First-principles data

crystal & space group & case & method & remark & result & measured \\
\hline
triclinic SnHfSiGeO$_7$ & #1 & -1.2% uniaxial strain along [001] & r2SCAN & - & cell parameter a 4.772 Å; lattice parameter b 5.593 Å; c-axis lattice parameter 5.561 Å; ρ 5.908 g/cc; avg. NN distance r$_{NN}$ 1.765 Å; minimum first-shell coordination distance d$_{min}$ of O 1.629 Å & - \\
monoclinic Na$_2$CaHfO$_4$ & #10 & - & r2SCAN & - & calculated minimum vertical band gap in the presence of SOC 4.27 eV & - \\
TiO$_2$ (100) (P4$_2$/mnm) with a triclinic HfZrO$_4$ (110) [baddeleyite (110)] overlayer & - & - & r2SCAN+rVV10 & - & separation work 1.18 J/m²; shortest interatomic distance across the interface 1.85 Å; interfacial dipole -1.46 eV & - \\
In(101) on MgWO4(010) (wolframite structure) & - & - & r2SCAN+rVV10 & this method failed a lab check: a work of adhesion's change between two substrates & ideal work of separation (W$_{sep}$) 0.400 J/m²; work of adhesion (capped at twice the metal surface energy) 0.402 J/m²; contact angle θ 103 degrees & - \\
Lu3Os4Si13 & Pm-3n & - & r2SCAN & - & distance between the nearest osmium and silicon atoms 2.40 Å; nearest-neighbour spacing d(Si–Si) 2.40 Å; distance between the nearest lutetium and osmium atoms 3.08 Å & - \\
tetragonal magnesium indium telluride & #111 & - & r2SCAN+rVV10 & without LO-TO splitting & ω$_{max}$(Γ) 266 cm-1 & - \\
cubic ScPtAuAl & #216 & - & MACE-MPA-0 (machine-learned potential) & - & formation energy per atom -0.90 eV per atom & - \\
trigonal BaCa$_2$As$_2$ & #164 & - & r2SCAN+rVV10 & - & energy above the hull (EAH) 0.0 meV atom⁻¹; cohesive energy per atom 3.97 eV per atom; ρ 3.75 g/cc & - \\
tetragonal LuAP & #140 & - & r2SCAN & - & ρ 8.47 g/cc & LuAlO3 (Pnma): density = 8.4 g/cm³ (298 K, Ce-activated) \\
Ba2Rh3IrGe4 & P-4m2 & - & r2SCAN & - & maximum ρλ over the transport axes 38.9 ×10⁻¹⁶ Ω m² & - \\
orthorhombic TiTaB$_3$ & #63 & - & r2SCAN & - & shear modulus μ 245 GPa; Young's modulus E 568 GPa & - \\
zinc silicate-II & - & - & r2SCAN & - & vibrational frequency with the highest IR intensity 894 cm-1; band strength A of the most intense IR absorption 1379 km/mol; total integrated IR intensity 4128 km/mol; highest LO frequency of the IR-active modes 991 cm-1 & - \\